Simulation summary

Crystal  Symmetry  Functional  Result
Sc3Ni8Ir  R3m, no. 160  r2SCAN  unit-cell volume (hexagonal axes) 466.6 Å³; number of formula units Z 3
gamma-tungstia  -  optB88-vdW  unit cell volume 423.4 Å³; number of atoms in the cell 32
Sc2Si4O11  P-1, no. 2  HSE06+D3(BJ)  unit-cell volume (Z = 1) 241.5 Å³; volume per atom 14.21 Å³
BaSr3O3  R3m, no. 160  r2SCAN  volume of the unit cell (hexagonal axes, 21 atoms) 583.8 Å³; volume per atom 27.80 Å³
Mg2NiP  Amm2  r2SCAN  unit cell volume 129.0 Å³; number of formula units Z 2
LaZrSi3  P6_3/mmc, no. 194  LDA  unit-cell volume (Z = 2) 202.1 Å³
BaPtAl2  R3m, no. 160  SevenNet-0 (machine-learned potential)  cell volume (hexagonal axes, 12 atoms) 307.8 Å³; volume per atom 25.65 Å³
rock-salt ZnO  Fm-3m  PBEsol+D3(BJ)  volume of the conventional unit cell (8 atoms) 76.09 Å³
Heusler FeCo2In  Fm-3m, no. 225  r2SCAN  volume of the conventional unit cell (16 atoms) 209.8 Å³
sodium iodide  Fm-3m, no. 225  PBE+D3  unit cell volume 257.2 Å³; number of atoms in the cell 8
NiWF6  R-3, no. 148  HSE06  unit cell volume (hexagonal axes) 327.7 Å³; number of formula units Z 3
YMn2GeSi  I4mm  r2SCAN  cell volume 174.0 Å³; number of atoms in the cell 10; volume per atom 17.40 Å³